First-principles data

Formula, Space group, System, Method, Remark, Result
Co8NiPd, Pmmm, 1 + 1 superlattice, PBEsol+DMFT, -, largest persistent d-electron local moment in the paramagnet 1.008 μ_B; largest instantaneous d-shell magnetic moment 1.684 μ_B; quasiparticle mass enhancement 2.375
CmVS3, Pnma, -, r²SCAN, -, absolute difference between majority- and minority-spin VBM energies 0.17 eV; spin splitting between the conduction band edges 0.02 eV
ZnCo₆Ti₅, Immm, -, PET-OMat-S (machine-learned potential), without LO-TO splitting, ω_max(Γ) 313 cm⁻¹
MnHf₂S₄, C2/m, -, HSE, -, calculated VBM–CBM gap 0.0 eV